| Crystal | Symmetry | Case | Functional | Remark | Sommerfeld constant [mJ/(mol K²)] |
|---|---|---|---|---|---|
| BiCuO4 (bismuth copper oxide) | Cmmm, No. 65 | +1% biaxial strain in the (001) plane, other dimensions held | PBEsol+DMFT | - | 9.432 |
| Hf3TiN2 (hafnium titanium nitride) | Amm2, No. 38 | +0.5% biaxial strain in the (001) plane | PBEsol+DMFT | - | 7.356 |
| rutile VO2 | P42/mnm | - | PBEsol+DMFT | - | 21.201 |
| NiAu2CuIn2 | P3m1 | - | PBEsol+DMFT | - | 4.902 |
| TiGe2 (titanium germanide) | I4/mmm, No. 139 | - | PBEsol+DMFT | - | 7.443 |
| intermetallic WCr | P4/nmm, No. 129 | - | PBEsol+DMFT | - | 3.498 |
| intermetallic RuPt5 | Amm2, No. 38 | - | PBEsol+DMFT | - | 29.706 |
| GdCo2Ge2 (gadolinium cobalt germanide) | I4/mmm, No. 139 | - | PBEsol+DMFT | not the ground state | 9.500 |
| cubic MgTi2O4 | - | - | PBEsol+DMFT | - | 19.404 |
| intermetallic Ni3Ag2Cu2 | I4mm, No. 107 | - | PBEsol+DMFT | - | 33.726 |
| BaRu2SiP | I4mm, No. 107 | - | PBEsol+DMFT | - | 5.165 |
| Ni2Se3 (nickel selenide) | R-3c, No. 167 | (10-11) surface, 5.0 Å film | PBEsol+DMFT | - | 8.495 |
| Pd5Ag2As (palladium silver arsenide) | I4/mmm, No. 139 | - | PBEsol+DMFT | - | 9.648 |
| LiMoPO | Pmma, No. 51 | - | PBEsol+DMFT | - | 12.372 |
| Ni2GeS4 | Fd-3m | - | PBEsol+DMFT | - | 26.138 |
| NiPS | P21/c, No. 14 | (010) surface, 8.2 Å film | PBEsol+DMFT | - | 3.852 |
| TiAg | Pmma | +1.2% biaxial strain in the (010) plane | PBEsol+DMFT | - | 12.308 |
| B2 FeAl | - | - | PBEsol+DMFT | - | 11.148 |
| Rh3Sn | Pm-3m | - | PBEsol+DMFT | - | 10.084 |
| intermetallic Cd2RuZn3 | R-3m, No. 166 | - | PBEsol+DMFT | - | 5.640 |
| LaYNi2Ge4 (lanthanum yttrium nickel germanide) | Amm2, No. 38 | -0.75% biaxial strain in the (001) plane | PBEsol+DMFT | - | 9.024 |
| ZrNb2C2 | R-3m | - | PBEsol+DMFT | - | 3.470 |
| intermetallic Ti3Co2Cu | P4/mmm, No. 123 | - | PBEsol+DMFT | - | 22.230 |
| ZrVP (zirconium vanadium phosphide) | P-62m, No. 189 | on the lattice of ZrMoP | PBEsol+DMFT | - | 14.763 |